Within r2SCAN, HoFe6Ga6 in Immm, no. 71 is found to have a 5d-projected electron count per Ho site in the occupied bands of 2.5, a band center ε_5d − E<sub>F</sub> of occupied Ho states of -2.83 eV, a 3d-projected electron count per Fe site in the occupied bands of 6.8, a band center ε_3d − E<sub>F</sub> of occupied Fe states of -2.47 eV, a 4s-projected electron count per Ga site in the occupied bands of 1.2 and a band center ε_4s − E<sub>F</sub> of occupied Ga states of -6.66 eV.